First-principles data

MgV4O10 [P-1] / r2SCAN meta-GGA / conventional cell volume (15 atoms): 181.3 Å³ / volume per atom: 12.09 Å³
MoNi5 [P-62m] / r2SCAN meta-GGA / conventional cell volume: 67.17 Å³ / number of atoms in the cell: 6
CaNb2S4 [Pbcm] / r2SCAN meta-GGA / conventional cell volume: 560.8 Å³ / number of atoms in the cell: 28 / volume per atom: 20.03 Å³
RbMn2NTe [I4mm] / r2SCAN meta-GGA / conventional cell volume: 224.9 Å³ / number of atoms in the cell: 10
La2Yb2Te5 [Pmc2_1] / r2SCAN+rVV10 / conventional cell volume (Z = 8): 2339 Å³ / volume per atom: 32.48 Å³
K5AuO2S [P4/mmm] / MACE-MPA-0+D3(BJ) (machine-learned potential) / conventional cell volume (Z = 1): 243.4 Å³
Ca13Al14 [C2/m] / r2SCAN+rVV10 / conventional cell volume (54 atoms): 1380 Å³ / volume per atom: 25.55 Å³
Re2MnB3 [Cmcm] / GGA-PBE / conventional cell volume (Z = 4): 230.2 Å³ / volume per atom: 9.590 Å³
ZnSiN2 [P3m1] / PET-MAD-S 1.6 (machine-learned potential) / conventional cell volume (Z = 1): 41.73 Å³ / volume per atom: 10.43 Å³
La2Hf2O7 pyrochlore / optB88-vdW / conventional cell volume: 1260 Å³ / number of formula units Z: 8
NbZr2Zn3 [P4/mmm] / GGA-PBEsol / conventional cell volume (Z = 1): 102.4 Å³ / volume per atom: 17.06 Å³
γ-MoNi3 / GAM / conventional cell volume (8 atoms): 94.96 Å³ / volume per atom: 11.87 Å³
MgGa2GeO6 [P-1] / r2SCAN meta-GGA / conventional cell volume (Z = 2): 210.2 Å³
InAlO3 [R3c] / MACE-MPA-0 (machine-learned potential) / conventional cell volume (hexagonal axes, 30 atoms): 316.6 Å³
diamond-cubic Ge [Fd-3m] / PET-OMat-S (machine-learned potential) / conventional cell volume (8 atoms): 191.9 Å³
InB3As2Sb2 [P-4m2] / r2SCAN+SOC / conventional cell volume (Z = 1): 153.8 Å³
Li3H2F [Immm] / PET-MAD-S 1.6 (machine-learned potential) / conventional cell volume (Z = 2): 96.10 Å³
HfZn [Pm-3m] / r2SCAN meta-GGA / conventional cell volume (2 atoms): 35.14 Å³
CdHgS2 [Cm] / r2SCAN meta-GGA / conventional cell volume: 205.8 Å³ / number of formula units Z: 2
BaSrSnTiO6 [Pmm2] / GGA-PBE / conventional cell volume: 135.6 Å³ / number of formula units Z: 1
SmRhSn [P-62m] / r2SCAN meta-GGA / conventional cell volume (9 atoms): 195.0 Å³
La2Ag4ZnGa3 [P-4m2] / r2SCAN meta-GGA / conventional cell volume: 211.1 Å³ / number of formula units Z: 1 / volume per atom: 21.11 Å³
K2CdSiS4 [I-42m] / HSE06 hybrid DFT / conventional cell volume (16 atoms): 394.8 Å³ / volume per atom: 24.67 Å³
Te2MoO9 [P4/mmm] / GGA-PBE / conventional cell volume (12 atoms): 168.3 Å³